Simulation summary

At the r²SCAN+U level, a (001) slab of β-CrPO4 (outermost layer a half-occupied layer of Cr, subsurface O) shows an empty surface states below conduction bottom of 0.99 eV and a tensile surface stress averaged over directions of -0.6 N/m.
According to r2SCAN, a (221) slab of MgCuO2 (Cmme, no. 67) (outermost layer a half-occupied layer of O, subsurface a half-occupied layer of Cu, a half-occupied layer of O and Mg2O2) has an empty surface states below conduction bottom of 0.43 eV and a tensile surface stress averaged over directions of 1.4 N/m.
According to r2SCAN, the (110) surface of Sr2CrN3 (P-1) (ending in Sr over 2 N) (remark: The ionisation energy lies outside the usual range, so it may be wrong) has an empty surface states below conduction bottom of 0.51 eV and a tensile surface stress averaged over directions of 0.5 N/m.
According to r2SCAN, the (100) surface of Cd2Si2As3P (C2) (ending in half a plane of As over CdSi) has an empty surface states below conduction bottom of 0.36 eV and a tensile surface stress averaged over directions of 1.3 N/m.
According to r2SCAN, a (011) slab of AuAgF5 (P-1, no. 2) (outermost layer F, subsurface F and AgAuF) has an empty surface states below conduction bottom of 0.33 eV and a tensile surface stress averaged over directions of 0.6 N/m.